Simulation summary

Within r2SCAN+SOC, the (001) surface plane of Ti₃Ta₂C₄ in C2/m (19.6 Å thick film) (remark: doubtful: it includes the strain energy of another functional's geometry) is found to have a specific surface energy of 2.70 J m⁻².